DFT results

Formula  Symmetry  Case  Functional  Vibrational entropy at 800 K by SCPH in a potential corrected to r2SCAN [J/(mol K)]  Temperature from which it is stable by SCPH in a potential corrected to r2SCAN [K]  Anharmonicity σ, without zero-point motion, at 800 K by SCPH in a potential corrected to r2SCAN
CsGdF4  Pnma  temperature: 800  self-consistent phonons (a learned potential corrected by r²SCAN, on DFT's structure as the potential relaxed it when warm)  321.0  0.0  0.44